{"compound": "Cs3KH4", "space_group": "Cmmm", "method": "OFR2", "remark": "doubtful", "hole effective mass mh* harmonically averaged over directions [mₑ]": 0.739}
{"compound": "Ca2PtAu", "space_group": "Amm2", "system": "+2.4% uniaxial strain along [100]", "method": "HSE06", "calculated electronic band gap [eV]": 0.00}
{"compound": "Mo₃Se₄Te₂", "space_group": "P6̄m2, hexagonal", "method": "r²SCAN and r²SCAN+rVV10", "static εr": 14.1}
{"compound": "InNbO₄ (110) (P2/c)/SiC (110) (F4̄3m) junction", "method": "r²SCAN+rVV10", "work of separation [J/m2]": 2.43, "shortest interatomic distance across the interface [angstrom]": 1.68, "interface dipole potential [eV]": -0.88}
{"compound": "non-crystalline Nb₂₂.₄La₆.₁Si₂.₁O₆₉.₄", "method": "r²SCAN+rVV10", "remark": "a learned potential made the glass", "vibrational specific heat (harmonic, T = 100 K) [J g⁻¹ K⁻¹]": 0.196, "vibrational specific heat (harmonic, T = 150 K) [J g⁻¹ K⁻¹]": 0.289, "vibrational specific heat (harmonic, T = 200 K) [J g⁻¹ K⁻¹]": 0.359, "vibrational specific heat (harmonic, T = 250 K) [J g⁻¹ K⁻¹]": 0.412, "vibrational specific heat (harmonic, T = 300 K) [J g⁻¹ K⁻¹]": 0.452, "vibrational specific heat (harmonic, T = 400 K) [J g⁻¹ K⁻¹]": 0.505}
{"compound": "NbSb₂ (001) (C2/m)/Bi₂O₂Se (112) (I4/mmm) junction", "method": "r²SCAN+rVV10", "remark": "this method failed a lab check: work of separation", "work of separation [J/m2]": 2.10}
{"compound": "MgNbO₆Ru", "space_group": "P4₂nm, tetragonal", "method": "r²SCAN", "splitting between the top valence band and the next same-spin band [eV]": 0.03}
{"compound": "CaO₆Sr₂Ta", "space_group": "C2/m, monoclinic", "method": "r²SCAN", "calculated electronic band gap [eV]": 0.00}